{"compound": "rhombohedral As3B5PSb", "space_group": "R3m", "system": "+1% (0001) biaxial strain", "method": "PBEsol", "V/N [Å^3/atom]": 14.3}
{"compound": "tetragonal BaBi2Zn", "space_group": "P4/nmm", "method": "r2SCAN+rVV10", "NN Zn–Bi separation [angstrom]": 2.84, "NN Bi–Bi separation [angstrom]": 3.26, "NN Ba–Bi separation [angstrom]": 3.56}
{"compound": "Ti6Co8Be15", "space_group": "Fm-3m", "method": "r²SCAN", "maximum local magnetic moment [μB]": 0.45, "spontaneous magnetization [T]": 0.19, "abs(P(EF)) [%]": 4, "FM stabilisation energy against the most favourable competing order [meV per magnetic atom]": 7}
{"compound": "trigonal GeO6SrTe", "space_group": "P-31c", "method": "r²SCAN", "Te 5p orbital occupancy per atom": 1.3, "centroid of the occupied Te 5p PDOS (E_VBM = 0) [eV]": -4.66, "O 2p orbital occupancy per atom": 5.0, "centroid of the occupied O 2p PDOS (E_VBM = 0) [eV]": -1.84}
{"compound": "BaSn2", "space_group": "Fd-3m", "method": "r²SCAN", "Ba 5d partial density of states at the Fermi level per eV per Ba atom": 0.33, "Sn 5s partial density of states at the Fermi level per eV per Sn atom": 0.12, "Sn 5p partial density of states at the Fermi level per eV per Sn atom": 0.46}
{"compound": "orthorhombic AlFeZr", "space_group": "Amm2", "method": "r²SCAN", "DOS(EF) [per eV per atom]": 0.64}
{"compound": "CsYMgI6", "space_group": "P312", "method": "r2SCAN+rVV10", "energy above the convex hull [meV atom⁻¹]": 48, "cohesive energy per atom [eV per atom]": 3.24, "ρ_calc [g/cm^3]": 3.89, "formation energy with SOC [eV per atom]": -1.479}
{"compound": "AcRh3Sn2", "space_group": "P6/mmm", "method": "r²SCAN", "real dielectric function ε1(633 nm)": -6.2, "Im(ε) at 633 nm": 19}
{"compound": "TiTaW6", "space_group": "P4/mmm", "method": "r²SCAN", "modulus of rigidity (G) [GPa]": 102, "modulus of elasticity [GPa]": 273, "Poisson ratio (ν)": 0.33, "ρ_calc [g/cm^3]": 17.2, "bulk modulus (K) [GPa]": 276, "universal anisotropy index A^U": 0.09}
{"compound": "monoclinic Br6LiRb2Ti", "space_group": "C2/m", "method": "r2SCAN+U+rVV10", "mean combined spin moment of each Ti atom and the polarization it induces [μB]": 1}
{"compound": "rhombohedral AlBiLiO6Sc", "space_group": "R3", "system": "[1-100] axis strained uniaxially by +3%", "method": "PET-OMat-S (machine-learned potential)", "strain energy [meV atom⁻¹]": 5.062, "uniaxial stress (tension positive) [GPa]": 4.702}
{"compound": "hexagonal CN2Zr3", "space_group": "P-62m", "method": "PBEsol", "V/N [Å^3/atom]": 12.4}
{"compound": "orthorhombic LiPaSe4Ti", "space_group": "Imma", "method": "r2SCAN+rVV10", "spontaneous magnetization [T]": 0.14, "spin polarization at EF [%]": 100}
{"compound": "orthorhombic Br2Cl2Na2V", "space_group": "Cmmm", "method": "r2SCAN + SOC", "orbital magnetic moment of vanadium with spins along [1 −0.01 0] [μB]": -0.015}
{"compound": "hexagonal ordered Cs0.5Rb0.5LaO2", "space_group": "P-6m2", "system": "+3% (0001) biaxial strain, out-of-plane dimension fixed", "method": "PBEsol", "static relative permittivity": 26.5}
{"compound": "magnesite (magnesium carbonate)", "system": "600 K", "method": "r²SCAN", "50% quantile of the κL-weighted phonon frequency distribution [1/cm]": 156, "90% quantile of the κL-weighted phonon frequency distribution [1/cm]": 284}
{"compound": "tetragonal Ga4Sc5Zn", "space_group": "P4/mmm", "method": "r²SCAN", "Vzz at the Zn nucleus [×10²¹ V/m²]": 2.25, "EFG asymmetry parameter η at the Zn site": 0.00, "Zn quadrupolar coupling constant CQ (absolute value) [MHz]": 6.64, "highest Zn NQR frequency [MHz]": 1.99}
{"compound": "rhombohedral Ga2NiO6Sn", "space_group": "R3", "method": "r2SCAN+U", "net spin moment [μ_B/atom]": 0.00}
{"compound": "K3Ba2RuO6", "space_group": "C2/m", "method": "r²SCAN", "energy above the convex hull [meV atom⁻¹]": 36, "cohesive energy per atom [eV per atom]": 4.41, "ρ_calc [g/cm^3]": 4.62}
{"compound": "Pnnm FeAs2(010) on Pnma LaYO3(110), fit 2", "method": "r2SCAN+rVV10", "separation work [J/m^2]": 0.909, "minimum distance across the interface d_min [angstrom]": 1.83, "interface dipole barrier [eV]": 3.49}
{"compound": "trigonal WO3 (tungsten(VI) oxide)", "space_group": "P-3", "system": "(0001)-oriented surface, on: cation", "method": "r²SCAN", "E_ads(H2O) on a metal or metalloid ion [eV]": -0.97, "E_ads(NH3) on a metal or metalloid ion [eV]": -1.29, "ΔΔE_ads(H2O − NH3) at a metal/metalloid ion site [eV]": 0.32}
{"compound": "monoclinic Mn6O24P7", "space_group": "P21/m", "method": "r2SCAN+U", "net spin moment [μ_B/atom]": 0.78}
{"compound": "Ba3ZrS5", "space_group": "I4/mcm", "method": "r2SCAN+rVV10 shifted to the HSE06 gap", "calculated onset energy in excess of the band gap Eg [eV]": 0.52, "absorption threshold for vertical transitions at α = 10 μm⁻¹ [eV]": 3.26, "absorption coefficient at 589 nm from direct transitions [per μm]": 0.00, "limiting efficiency of a 0.5-micrometre-thick solar cell based on the direct absorption spectrum [%]": 6.2}
{"compound": "orthorhombic BaF4H2O2Te", "space_group": "Pmn21", "method": "r²SCAN", "pressure coefficient of the band gap dE_g/dP [meV/GPa]": -19.7, "calculated dE_g/d ln V [eV]": 0.76, "bulk modulus (K) [GPa]": 38.4}
{"compound": "cubic AgCu4Tm", "space_group": "F-43m", "method": "r²SCAN", "intraband plasma frequency [eV]": 4.01, "r.m.s. Fermi speed [×10⁵ m/s]": 3.87, "bulk resistivity × electron mean free path [×10⁻¹⁶ Ω m²]": 13.6}
{"compound": "Cs3Tb2DyS6", "space_group": "C2/m", "system": "Zr on Tb's site, in the growth that favours it most", "method": "r2SCAN+rVV10 with HSE06 band edges", "remark": "further charges may be stable", "formation energy E_f of the defect with charge +1 for a Fermi level at the top of the valence band [eV]": -2.00, "formation energy E_f of the defect with charge 0 for a Fermi level at the top of the valence band [eV]": 0.51, "formation energy E_f of the defect with charge -1 for a Fermi level at the top of the valence band [eV]": 3.90, "formation energy E_f of the defect with charge -2 for a Fermi level at the top of the valence band [eV]": 7.48}
{"compound": "orthorhombic LiNb4O6", "space_group": "Pmmm", "method": "r²SCAN", "Nb 4d partial density of states at the Fermi level per eV per Nb atom": 0.55, "O 2p partial density of states at the Fermi level per eV per O atom": 0.053}
{"compound": "SrNi2Si2N", "space_group": "I4/mmm", "system": "+1% uniaxial strain along [100]", "method": "r2SCAN-L", "V/N [Å^3/atom]": 14.6}
{"compound": "monoclinic AuLa2Si", "space_group": "P21/m", "method": "r²SCAN", "unscreened Drude plasma energy [eV]": 2.53, "lowest principal unscreened plasma frequency [eV]": 2.25, "lowest plasmon excitation energy [eV]": 12.56, "opaque-surface solar absorptance α_sol [%]": 49, "luminous transmittance of a 10 nm thick film [%]": 27, "width of the photon-energy range with hyperbolic dispersion [eV]": 0.00}
{"compound": "monoclinic LiMo2NpO8", "space_group": "C2", "method": "r2SCAN+U", "spontaneous magnetization [T]": 0.29}
{"compound": "orthorhombic ordered PdIn0.5Ga2.5", "space_group": "Immm", "method": "r²SCAN", "DOS(EF) [per eV per atom]": 0.33}
{"compound": "rhombohedral Cr2O6ScV", "space_group": "R3", "system": "neutral Cr on the Sc site (Cr_Sc), supercell of 40 atoms", "method": "r2SCAN+rVV10", "calculated largest energy gap near the Fermi level [eV]": 0.727, "calculated E_LUMO − E_HOMO [eV]": 0.727}